Hf2TiO6 [P42/mnm]
functional: r²SCAN
elongation of the equilibrium crystal shape: 1.48
flatness of the equilibrium crystal shape: 1
fraction of the Wulff shape covered by the predominant {hkl} family: 60 %
area-averaged γ of the equilibrium crystal shape (ECS): 1.132 J/m^2
nanoparticle formation energy (size 5 nm): -3.479 eV atom⁻¹
Wulff shape sphericity Ψ: 0.88

Li2MnI4 [I-42m]
functional: r²SCAN+U+rVV10
hole eff. mass (ab plane): 2.2 m_0
m_h* (∥ c): 1.5 m_0

hafnium tetrafluoride [P42/m], evaluated at temperature T = 600 K
functional: r²SCAN
lattice component of thermal conductivity (κ_l): 3.0 W/m-K
lattice thermal conductivity κ_l in the absence of isotopic disorder: 3.0 W/m-K
phonon thermal conductivity for a grain size of 100 nm: 2.7 W/m-K
lattice component of thermal diffusivity: 0.92 mm²/s
heat capacity at constant volume (C_v): 3.31 MJ/(m³ K)
heat-capacity-weighted mean anharmonic linewidth relative to frequency (%): 5.5

BaMg3Rh [Pm-3m]
functional: r²SCAN
density of states at the Fermi energy: 0.59 per eV per atom

ZrVBr6 [P-31m]
functional: r²SCAN+U+rVV10
ΔE_hull: 17 meV atom⁻¹
density ρ: 4.28 g cm⁻³

YRh2IrC [P4/mmm]
functional: r²SCAN
⟨q_Bader⟩(Y): 1.77 e
⟨q_Bader⟩(Rh): -0.26 e
⟨q_Bader⟩(Ir): -0.42 e
⟨q_Bader⟩(C): -0.82 e

Gd2Al3Ge4 [Cmce]
functional: r²SCAN
total magnetic moment per atom: 1.58 Bohr magnetons per atom

TeOF2 [P21]
functional: r²SCAN shifted to the HSE06 gap
photon energy at which the direct absorption coefficient reaches 1 μm⁻¹: 5.78 eV
computed blueshift of the absorption onset from the bandgap: 0.01 eV
photon energy at which the direct absorption coefficient reaches 10 μm⁻¹: 6.10 eV
direct absorption coefficient at 589 nm: 0.00 per μm
maximum theoretical PV efficiency for a 0.5-micrometer-thick absorber (direct absorption only): 0.0 %